formula & space group & case & method & index of refraction at λ = 420 nm (if hν is below the direct bandgap) & optical birefringence at λ = 420 nm (provided ħω is below the direct bandgap) \\
\hline
La3YO6 & C2/m & gap: HSE06, wavelength: 420, thickness: 500 & r²SCAN with independent particles and HSE06's gap, at 420 nm & 2.10 & 0.033 \\